Computed values

When monoclinic Cs2Sr3Cl8 (C2/m, No. 12) is calculated with r2SCAN, of the electrons alone, at long wavelengths, the refractive index is 1.509 and the birefringence is 0.018.

We ran HSE06, on the structure from r2SCAN+U, of the electrons alone, at long wavelengths on Ca4CrV3O12 (P-1) and found that its refractive index is 2.453 and its birefringence is 0.052.

We ran DFT (PBEsol) on Sr3Ga3TaSi2O14 (P321) (remark: of the electrons alone, at long wavelengths) and found that its refractive index is 1.87 and its birefringence is 0.0702.

When LaPO4 (P21/c) is measured, the refractive index is 1.785 (monazite, at 589 nm, least principal value). When monoclinic LaPO4 is calculated with DFT (PBE) (remark: of the electrons alone, at long wavelengths), the refractive index is 1.88 and the birefringence is 0.0697.

We ran r2SCAN, of the electrons alone, at long wavelengths on monoclinic Ag2CdSiSeS3 (Cm, No. 8) and found that its refractive index is 2.491 and its birefringence is 0.069.